Simulation summary

Within r2SCAN+rVV10, FrCoS₂ (Immm, orthorhombic) is found to have a V_zz at the Fr nucleus of 12.9 ×10²¹ V/m², an asymmetry parameter of the electric field gradient at Fr of 0.29, a V_zz at the Co nucleus of -8.14 ×10²¹ V/m², an asymmetry parameter of the electric field gradient at Co of 0.02, an abs(C_Q) for Co of 82.7 MHz and a highest ν_NQR(Co) of 17.7 MHz.
Y₃Pd₁₂Bi (P4/mmm, tetragonal) was studied in r²SCAN, where its volume equals 17.2 Å3/atom.
Within RPA@r2SCAN, HfTi2C2N (P3m1) is found to have a heat of formation of -1.25 eV atom⁻¹.
Within r2SCAN+D3(BJ), a two-dimensional structure of Sn₄GeS₅Se₅ (Cm, monoclinic) (1L) is found to have a calculated band gap of 0.97 eV.
C₆H₅BKN₃ (P1̄, triclinic) was studied in r2SCAN+rVV10, where its number of electrons in occupied 2p states per N atom equals 3.6, its occupied N 2p band centre relative to the VBM equals -2.78 eV, its number of electrons in occupied 1s states per H atom equals 0.7 and its occupied H 1s band centre relative to the VBM equals -4.89 eV.
Within r2SCAN with HSE06 band edges, N on O's site in Zn2SiO4-III (Pnma) (site 4c at 0.06 0.25 0.24) is found to have a ZPL for capture of a valence-band hole (initial charge state -1) of 3.04 eV, a relaxation energy for hole capture in charge state -1 of 0.92 eV, a ⟨ħω⟩ (h⁺ capture, initial q = -1) of 78 meV, a lower limit on the Huang–Rhys factor for hole capture by a center of charge -1 of 11.8, a classical barrier for nonradiative hole capture in charge state -1 of 1.23 eV and a vertical emission energy for radiative hole capture by the -1 state of 2.12 eV.
MgMnPt2 (P4/mmm) was studied in r²SCAN, where its unsigned on-site spin magnetic moment (Mn, w/ SOC) equals 4.04 Bohr magnetons.
Within GGA-PBEsol, GaPO₄ (C2/m, monoclinic) is found to have an effective mass of electrons of 0.41 mₑ.
Ba3Ac2PuN6 (C2/m) was studied in r²SCAN, where its plutonium site moment equals 2.34 Bohr magnetons.
Within HSE06, La5YP6 (C2/m) is found to have a calculated smallest direct gap of 0.50 eV and a calculated fundamental gap including spin–orbit effects of 0.00 eV.
Nb3MnC (P4/nmm) was studied in r²SCAN, where its volume equals 14.7 Å3/atom.
Within r2SCAN+U, Co₄Nb₂O₉ (P3̄c1, trigonal) is found to have a magnetization M of 0.00 μ_B/atom.
AlTi₂V₂N₃ (P6₃/mmc, hexagonal) was studied in r²SCAN, where its number of electrons in occupied 2p states per N atom equals 4.2 and its occupied N 2p band center relative to the Fermi level equals -6.03 eV.
N-type conduction in Sc(NH₃)Br₃ (P1̄, triclinic) was studied in HSE06 with spin–orbit coupling, where its peak relaxation-time-normalized power factor at room temperature equals 6.8 ×10¹⁰ W/(m K² s) and its peak relaxation-time-normalized power factor at 600 K equals 6.4 ×10¹⁰ W/(m K² s).
InGa4As2Sb3 (R3m) (+1.5% uniaxial strain along [0001]) was studied in r²SCAN, where its D(E) averaged from about 0.2 eV below to about 0.2 eV above E_F equals 0.023 states/eV per atom, its total energy per atom referenced to zero strain equals 2.040 meV per atom and its uniaxial stress (tension positive) equals 1.581 GPa.
Within r2SCAN with HSE06 band edges, Se_Si in Ag₂BeSiSe₄ (I4̄, tetragonal) (in the growth limit that most favours this defect) (remark: further charges may be stable) is found to have a formation energy with the Fermi level at midgap of 1.56 eV.